With r²SCAN, we obtain for Ni3CaP2 in #12 a stiffness matrix element C44 of 73.0 GPa, a stiffness matrix element C55 of 82.4 GPa, a stiffness matrix element C66 of 76.6 GPa, a stiffness matrix element C15 of -30.3 GPa, a stiffness matrix element C25 of 10.2 GPa and a stiffness matrix element C35 of -3.1 GPa.
With r²SCAN, we obtain for Al3CuSc6 in #11 a number of 3d electrons per scandium atom in filled states of 1.9, an occupied Sc 3d band center relative to the Fermi level of -1.41 eV, a number of 3d electrons per copper atom in filled states of 9.7, an occupied Cu 3d band center relative to the Fermi level of -3.28 eV, a number of 3p electrons per aluminum atom in filled states of 2.6 and an occupied Al 3p band center relative to the Fermi level of -2.24 eV.
With HSE06, we obtain for TiBa3As3 in #64 a calculated band gap of 0.00 eV.
Calculations on UBi2Na3Se6 in #12 with r²SCAN+rVV10 yield a magnetic moment per atom of 0.00 μB per atom.
Calculations on NASICON-type NaHf2As3O12 with r²SCAN yield an in-plane (ab) hole effective mass of 1.8 m₀ and a hole effective mass along c of 7.3 m₀.
Calculations on Zn2TiWO6 in R3 with HSE06 yield a maximum magnitude of the atomic-sphere moment μ(W) of 0.88 μ_B.
With r²SCAN, we obtain for Zn3Cr in #139 a cell volume per atom of 14.2 A^3/atom.
Calculations on C24H20BRb in I-42m with r²SCAN+rVV10 yield an energy separation between the two highest valence bands of 0.00 eV.
Calculations on Nb2Ti in #63 with PBEsol yield a DOS near E_F (about ±0.4 eV) of 1.483 states/eV per atom.
With r²SCAN with HSE06 band edges, we obtain for Zn on Mg's site in MgZn3S4 in P-43m (in the growth that favours it most) (remark: Its formation energy is below zero at every Fermi level, so either the crystal takes up this defect in bulk, or a competing phase that would limit it isn't listed) a ΔE_f(q = +2) with the Fermi energy at the VBM of 0.34 eV and a ΔE_f(q = 0) with the Fermi energy at the VBM of -0.11 eV.
With HSEsol, we obtain for SnCu2SrSe4 in #40 a calculated band gap of 1.53 eV.
With HSE06, we obtain for Cu_{Zn} in wurtzite ZnS (remark: further charges may be stable) an emission linewidth at 300 K for electron capture by the 0 charge state of 0.28 eV.